Calculated properties

Crystal & Symmetry & Method & Film extinction coefficient at 193 nm & 193 nm refractive index (RI) of the film \\
\hline
Ba$_{4}$CaTiNb$_{2}$O$_{12}$ & R3m, rhombohedral & r2SCAN with the gap of HSE06, with independent particles & 1.39 & 2.23 \\
BaV$_{4}$O$_{9}$ & P4/n, tetragonal & r2SCAN+U with the gap of HSE06, with independent particles & 0.14 & 2.56 \\
MgIn$_{2}$Ge$_{2}$ & P4/mbm, tetragonal & r2SCAN+rVV10, with independent particles & 2.10 & 0.33 \\